crystal & space group & functional & result \\
\hline
Ge7Sn2Si & Imm2, no. 44 & PET-OMat-S (machine-learned potential) & unit cell volume 517.7 Å³; number of formula units Z 2; volume per atom 25.89 Å³ \\
TiNiGe2Si2 & C2, no. 5 & PET-OMat-S (machine-learned potential) & unit cell volume (Z = 2) 175.3 Å³ \\
MnHf2TaN5 & P1 & r²SCAN & unit cell volume 113.7 Å³; number of atoms in the cell 9 \\
NbS & P-6m2 & r²SCAN & unit cell volume 31.20 Å³; number of atoms in the cell 2 \\